DFT results

r2SCAN predicts that the point defect $\mathrm{V_{W}}^{0}$ in δ-tungsten mononitride (W-rich) has a unrelaxed formation energy of -2.56 eV and a change of net moment of 0.0 μB.
r2SCAN gives the point defect $\mathrm{V_{Ta}}^{0}$ in rhombohedral Ba$_{2}$Ta$_{15}$O$_{32}$ in R$\bar{3}$, No. 148 (site 18f at 0.02 0.21 0.53, Ta-rich) a unrelaxed formation energy of 5.05 eV and a change of net moment of 0.0 μB.
r2SCAN gives a neutral Zn vacancy in RhZn13 in C2/m (site 4i at 0.39 0 0.57, Zn-rich) a unrelaxed formation energy of 0.67 eV and a change of net moment of 0.0 μB.
r2SCAN gives the point defect $\mathrm{V_{Zr}}^{0}$ in orthorhombic ZrCrSi$_{2}$ in Pbam, No. 55 (site 8i at 0.17 0.45 0.25, Zr-rich) a unrelaxed formation energy of 4.03 eV and a change of net moment of 0.6 μB.